SevenNet-0 (machine-learned potential) predicts that monoclinic RuNiGe2 in #4 has a volume of the conventional unit cell (Z = 2) of 111.8 Å³.
r2SCAN meta-GGA gives triclinic Hf3SnO8 in #1 a volume of the conventional unit cell of 139.9 Å³ and a number of atoms in the cell of 12.
r2SCAN meta-GGA gives orthorhombic BaLa2Ti3O10 in #63 a volume of the conventional unit cell (Z = 4) of 852.5 Å³.
HSE06 hybrid DFT gives NaSr2LaSe4 in P2/m a volume of the conventional unit cell (Z = 1) of 236.2 Å³.
r2SCAN+rVV10 gives orthorhombic AlSb in #58 a volume of the conventional unit cell (8 atoms) of 238.7 Å³.
HSE06 hybrid DFT gives orthorhombic NaLi2AsO4 in #31 a volume of the conventional unit cell of 184.4 Å³ and a number of formula units Z of 2.
r2SCAN meta-GGA predicts that La2SbTe in Cmme has a volume of the conventional unit cell (32 atoms) of 1113 Å³.
revPBE gives orthorhombic YHf2Zr in #25 a volume of the conventional unit cell of 100.3 Å³ and a number of formula units Z of 1.
PET-OMAD-S (machine-learned potential) gives orthorhombic Cu3PS4 in #31 a volume of the conventional unit cell (Z = 2) of 267.6 Å³.
PET-OMAD-S (machine-learned potential) gives rhombohedral In2Ga5P7 in #160 a volume of the conventional unit cell (hexagonal axes) of 907.0 Å³ and a number of formula units Z of 3.
r2SCAN meta-GGA gives tetragonal Mg2Sc2Ti in #139 a volume of the conventional unit cell (Z = 2) of 220.7 Å³.
PET-MAD-S 1.6 (machine-learned potential) gives hexagonal Cu6CSe in #187 a volume of the conventional unit cell of 102.7 Å³ and a number of formula units Z of 1.
SevenNet-l3i5+D3(BJ) (machine-learned potential) gives trigonal Hg4SeTe3 in #156 a volume of the conventional unit cell of 271.0 Å³, a number of formula units Z of 1 and a volume per atom of 33.87 Å³.
SevenNet-0+D3(BJ) (machine-learned potential) gives monoclinic Cd2MnZnTe4 in #8 a volume of the conventional unit cell (16 atoms) of 507.8 Å³.
EAM (force field) predicts that tetragonal ordered W0.5Mo0.5Pt2 in #123 has a volume of the conventional unit cell (6 atoms) of 93.49 Å³.
r2SCAN meta-GGA predicts that triclinic Li6Sn4O11 in #2 has a volume of the conventional unit cell (21 atoms) of 225.1 Å³.
r2SCAN+rVV10 predicts that triclinic CsAlTi2O6 in #2 has a volume of the conventional unit cell (40 atoms) of 556.4 Å³.
DFT (PBEsol) predicts that CsBeF3 in P212121 has a volume of the conventional unit cell of 369.9 Å³ and a number of formula units Z of 4.
DFT (PBEsol) gives orthorhombic Ca2CdS3 in #71 a volume of the conventional unit cell of 273.2 Å³, a number of atoms in the cell of 12 and a volume per atom of 22.76 Å³.
r2SCAN meta-GGA gives orthorhombic Li2BeS2 in #72 a volume of the conventional unit cell of 295.0 Å³, a number of atoms in the cell of 20 and a volume per atom of 14.75 Å³.
r2SCAN meta-GGA predicts that orthorhombic KVO2(SO4)·H2O in #19 has a volume of the conventional unit cell (48 atoms) of 573.6 Å³.
HSE06 hybrid DFT predicts that tetragonal AgCuCdSiSe4 in #82 has a volume of the conventional unit cell of 387.5 Å³ and a number of atoms in the cell of 16.
r2SCAN meta-GGA predicts that monoclinic Tl2Mn2CrS6 in #12 has a volume of the conventional unit cell (22 atoms) of 479.2 Å³ and a volume per atom of 21.78 Å³.
PET-OMat-S (machine-learned potential) gives NbCoNi3Ag in R3m a volume of the conventional unit cell (hexagonal axes) of 229.5 Å³ and a number of atoms in the cell of 18.
r2SCAN meta-GGA gives wurtzite ZnO a volume of the conventional unit cell of 47.24 Å³, a number of formula units Z of 2 and a volume per atom of 11.81 Å³.
DFT (PBEsol) gives orthorhombic Ti3Nb in #63 a volume of the conventional unit cell of 269.5 Å³, a number of atoms in the cell of 16 and a volume per atom of 16.84 Å³.
PET-OMat-S (machine-learned potential) predicts that monoclinic LaIn2BiS4 in #10 has a volume of the conventional unit cell of 224.7 Å³, a number of formula units Z of 1 and a volume per atom of 28.08 Å³.
r2SCAN meta-GGA gives 6H-SrIrO3 a volume of the conventional unit cell (Z = 12) of 762.0 Å³.
r2SCAN+U+rVV10 predicts that monoclinic Li3Mn2Br8 in #12 has a volume of the conventional unit cell (26 atoms) of 682.8 Å³.
DFT (PBEsol) gives Mn2CoGe in P4/mmm a volume of the conventional unit cell (Z = 1) of 46.24 Å³ and a volume per atom of 11.56 Å³.
HSE06 hybrid DFT gives α-PbO2-type MgF2 a volume of the conventional unit cell of 130.0 Å³, a number of formula units Z of 4 and a volume per atom of 10.83 Å³.
DFT (PBE) gives tetragonal MnFeAs in #129 a volume of the conventional unit cell of 81.34 Å³, a number of atoms in the cell of 6 and a volume per atom of 13.56 Å³.